Computed values

| Crystal | Symmetry | Functional | Result |
|---|---|---|---|
| BaSbO3 | C2/m, no. 12 | r²SCAN | effective mass mn* for electrons 5° away from the c axis 0.27 m_0; CB effective mass me* at 5° from the a* direction 0.30 m_0; electron m* (∥ b) 0.32 m_0 |
| HfCuNaSe2S | Cmcm, no. 63 | HSE06 | theoretical smallest direct gap 1.33 eV; bandgap calculated with spin–orbit coupling (SOC) 1.19 eV; theoretical direct band gap with SOC 1.30 eV |